Computed values

- BaNdAl3O7 (space group Cmm2, no. 35): r2SCAN, quasi-harmonic to first order average linear CTE at room temperature (r2SCAN) 6.0 10⁻⁶/K, average linear thermal expansion coefficient from 300 to 1000 K calculated with r2SCAN 7.3 10⁻⁶/K, r2SCAN Grüneisen parameter γ at room temperature 0.96, thermal pressure coefficient αK_T at room temperature calculated with r²SCAN 2.04 MPa/K
- Al3O3N (space group P63/m, no. 176): r2SCAN, quasi-harmonic to first order average linear CTE at room temperature (r2SCAN) 1.1 10⁻⁶/K, average linear thermal expansion coefficient from 300 to 1000 K calculated with r2SCAN 2.8 10⁻⁶/K, r2SCAN Grüneisen parameter γ at room temperature 0.24, thermal pressure coefficient αK_T at room temperature calculated with r²SCAN 0.54 MPa/K
- CdAl4As4S (space group R3m, no. 160): r2SCAN, quasi-harmonic to first order average linear CTE at room temperature (r2SCAN) 4.6 10⁻⁶/K, average linear thermal expansion coefficient from 300 to 1000 K calculated with r2SCAN 5.3 10⁻⁶/K, r2SCAN Grüneisen parameter γ at room temperature 0.62, thermal pressure coefficient αK_T at room temperature calculated with r²SCAN 0.98 MPa/K